monoclinic bismuth(III) selenite in P2$_1$/c, #14, interstitial O, in the growth that favours it most by r2SCAN with HSE06 band edges (remark: further charges may be stable) => midgap formation energy 1.28 eV
PdPS in Pbcn, P vacancy, in the growth that favours it most by r2SCAN+rVV10 with HSE06 band edges => midgap formation energy 1.91 eV
monoclinic InNbO$_6$Sr$_2$ in P2$_1$/c, #14, Sr-site Li, in the growth that favours it most by r2SCAN with HSE06 band edges => midgap formation energy 0.63 eV
Sr2ScSbO6 in P21/c, Tm on Sr's site, in the growth that favours it most by r2SCAN with HSE06 band edges (remark: further charges may be stable) => midgap formation energy 0.79 eV
orthorhombic digallium trisulfide in Imm2, #44, interstitial S, in the growth that favours it most by r2SCAN with HSE06 band edges (remark: further charges may be stable) => midgap formation energy 1.61 eV
SrCaSi in Pnma, N on Si's site, in the growth that favours it most by r2SCAN with HSE06 band edges => midgap formation energy 1.18 eV
monoclinic silver fluorosulfonate in P2$_1$, #4, antisite F on the O sublattice, site 2a at 0.06 0.27 0.75, in the growth that favours it most by r2SCAN with HSE06 band edges => midgap formation energy 0.77 eV
orthorhombic MgO$_6$Pd$_2$Pt in Cmmm, #65, antisite Pt on the Mg sublattice, in equilibrium with the phases into which the crystal would decompose by r2SCAN with HSE06 band edges => midgap formation energy 1.46 eV
monoclinic silver zinc phosphate in P2$_1$/c, #14, Ag-site Ho, in the growth that favours it most by r2SCAN with HSE06 band edges (remark: further charges may be stable) => midgap formation energy 3.60 eV
B8 magnesium telluride, Mg-site Cu, in the growth that favours it most by r2SCAN+rVV10 with HSE06 band edges (remark: further charges may be stable) => midgap formation energy 0.90 eV
monoclinic AgInSTe in Cc, #9, Ag-site Sr, in the growth that favours it most by r2SCAN+rVV10 with HSE06 band edges => midgap formation energy 1.20 eV
monoclinic Ba$_2$O$_5$Y$_2$ in C2/m, #12, Y-site Zr, in the growth that favours it most by r2SCAN with HSE06 band edges => midgap formation energy -0.47 eV
orthorhombic Ba$_2$BiInS$_5$ in Cmc2$_1$, #36, Bi-site Sn, in the growth that favours it most by r2SCAN+rVV10 with HSE06 band edges (remark: further charges may be stable) => midgap formation energy 0.23 eV
Bi4Se3S3 in Pmc21, F on S's site, site 2b at 0.5 0.45 0.27, in the growth that favours it most by r2SCAN+rVV10 with HSE06 band edges => midgap formation energy 0.12 eV
orthorhombic bismuthyl nitrate in Pcca, #54, O-site Cl, site 4c at 0 0.51 0.25, in equilibrium with the phases into which the crystal would decompose by r2SCAN+rVV10 with HSE06 band edges (remark: further charges may be stable) => midgap formation energy 3.02 eV
orthorhombic BeMgO$_2$ in Pna2$_1$, #33, Mg-site Li, in the growth that favours it most by r2SCAN with HSE06 band edges (remark: further charges may be stable) => midgap formation energy -0.74 eV
monoclinic AsInSe$_3$ in C2/m, #12, As-site Ni, in the growth that favours it most by r2SCAN+rVV10 with HSE06 band edges (remark: further charges may be stable) => midgap formation energy 1.16 eV
Ba3Hf2O7 in I4/mmm, F on O's site, site 4e at 0 0 0.31, in the growth that favours it most by r2SCAN with HSE06 band edges => midgap formation energy -1.00 eV
MgZn7Se8 in F-43m, F on Se's site, site 16e at 0.13 0.13 0.13, in the growth that favours it most by r2SCAN with HSE06 band edges => midgap formation energy 1.57 eV
Cd8Te7Se in F-43m, Se on Te's site, site 4a at 0 0 0, in the growth that favours it most by r2SCAN+rVV10 with HSE06 band edges => midgap formation energy 0.01 eV
rhombohedral indium trifluoride in R$\bar{3}$c, #167, In-site Al, in the growth that favours it most by r2SCAN with HSE06 band edges => midgap formation energy 0.14 eV
monoclinic Ga$_2$InSb$_3$ in Cc, #9, In-site vacancy, in the growth that favours it most by r2SCAN+rVV10 with HSE06 band edges => midgap formation energy 2.06 eV
orthorhombic lithium orthogermanate in Cmcm, #63, Li-site Mg, site 8e at 0.16 0 0, in the growth that favours it most by r2SCAN with HSE06 band edges => midgap formation energy 0.46 eV
tetragonal AgAlHg$_2$Te$_4$ in I$\bar{4}$2m, #121, Te-site vacancy, in the growth that favours it most by r2SCAN+rVV10 with HSE06 band edges => midgap formation energy 1.39 eV
InSiTe in R-3m, O on Te's site, in the growth that favours it most by r2SCAN+rVV10 with HSE06 band edges => midgap formation energy 1.78 eV
triclinic C$_{11}$H$_{10}$Cu$_2$I$_2$N$_2$S in P$\bar{1}$, #2, N-site Si, site 2i at 0.13 0.42 0.38, in equilibrium with the phases into which the crystal would decompose by r2SCAN+rVV10 with HSE06 band edges => midgap formation energy 3.14 eV
Cs2NaErCl6 in Fm-3m, Cs on Na's site, in the growth that favours it most by r2SCAN+rVV10 with HSE06 band edges (remark: further charges may be stable) => midgap formation energy 1.54 eV
β-germanium disulphide in P2$_1$/c, #14, Ge-site Co, site 4e at 0.33 0.15 0.72, in the growth that favours it most by r2SCAN+rVV10 with HSE06 band edges => midgap formation energy 1.82 eV
trigonal ordered Cd$_{0.5}$Zn$_{0.5}$Se in P3m1, #156, Se-site vacancy, site 1b at 1/3 2/3 0.85, in the growth that favours it most by r2SCAN+rVV10 with HSE06 band edges (remark: further charges may be stable) => midgap formation energy 0.60 eV
SrY2O4 in Pnma, Zr on Y's site, site 4c at 0.08 0.25 0.89, in the growth that favours it most by r2SCAN with HSE06 band edges (remark: further charges may be stable) => midgap formation energy -1.41 eV
tetragonal ordered Hg$_{0.4}$Cd$_{0.4}$Zn$_{0.2}$Se in I$\bar{4}$m2, #119, Cd-site vacancy, in the growth that favours it most by r2SCAN+rVV10 with HSE06 band edges (remark: further charges may be stable) => midgap formation energy 1.51 eV
monoclinic ordered Mg$_{0.5}$Cd$_{0.5}$Te$_{0.75}$Se$_{0.25}$ in C2, #5, Se-site F, in the growth that favours it most by r2SCAN+rVV10 with HSE06 band edges => midgap formation energy 1.13 eV